Calculated properties

formula  symmetry  case  theory  remark  result
BaLa3  P4/mmm, tetragonal  -  DFT-r2SCAN  -  ε′(633 nm) -9.8; absorptive part ε2 of the complex permittivity for 633 nm light 18
Sn2Cu5S7  C2  +2.4% biaxial strain in the (100) plane, other dimensions held  CHGNet 0.3.0 (machine-learned potential)  -  strain energy Es 8.824 meV per atom; average of the two in-plane principal stresses (tension taken as positive) 2.788 GPa
Rh5Ga2Sb  Pbam, orthorhombic  -  DFT-r2SCAN  -  shortest Rh–Ga distance 2.47 Å; shortest Rh–Sb distance 2.53 Å
Al2O3-La2O3 glass (molar ratio 95:5)  -  -  r2SCAN+rVV10  a learned potential made the glass  volumetric mass density 3.397 g/cm^3; elastic modulus 145.207 GPa; cation coordination number (mean) 4.775; average bond length 1.870 Å; formation energy -3.251 eV/atom
silver bismuth sulphide  R-3m, rhombohedral  bismuth-on-silver antisite defect  r2SCAN with HSE06 band edges  further charges may be stable  (2+/1+) double donor level above the valence band 1.10 eV; (2+/1+) double donor level below the conduction band 0.00 eV; (1+/0) donor level above the valence band 1.11 eV; (1+/0) donor level below the conduction band 0.00 eV
TlCeBr4  C2/c, monoclinic  -  r2SCAN+U  -  ΔE_hull 49 meV per atom; ρ_calc 4.81 g/cm^3
YbSb2S4  Pnma, orthorhombic  -  DFT-HSE06  -  highest Yb on-site moment magnitude within atom-centered spheres 0.81 μ_B
CuFeAlS4  P4122, tetragonal  -  DFT-r2SCAN  -  number of 3d electrons per copper atom in filled states 9.6; occupied Cu 3d band center relative to the Fermi level -2.40 eV; number of 3d electrons per iron atom in filled states 6.4; occupied Fe 3d band center relative to the Fermi level -3.27 eV; number of 3p electrons per aluminum atom in filled states 1.7; number of 3p electrons per sulfur atom in filled states 4.7
Na2LuMoO4(PO4)  Ibca, orthorhombic  substitutional fluorine impurity at the oxygen site, at (0.04, 0.13, 0.77), Wyckoff 16f  r2SCAN with HSE06 band edges  -  (1+/0) donor level above the valence band 3.97 eV; (1+/0) donor level below the conduction band 1.74 eV; (0/1-) acceptor level above the valence band 5.01 eV; (0/1-) acceptor level below the conduction band 0.70 eV
RbYHgCl6  P-31c, trigonal  -  r2SCAN+rVV10  -  principal EFG component Vzz at the Cl site 6.21 ×10²¹ V/m²; EFG asymmetry parameter η at the Cl site 0.93; Cl quadrupolar coupling magnitude 12.3 MHz; highest-frequency Cl NQR line 6.96 MHz
rutile GeO2  P42/mnm  Ga on Ge's site next to N on O's site  DFT-r2SCAN  -  metastable (2+/1+) double donor level above the valence band 0.06 eV
CaHfN2  R-3m, rhombohedral  -  DFT-PBEsol  -  GH 140.6 GPa; E_Hill 335.7 GPa; elastic constant C11 396.8 GPa; elastic constant C12 88.01 GPa; elastic constant C13 78.39 GPa; elastic constant C33 365.5 GPa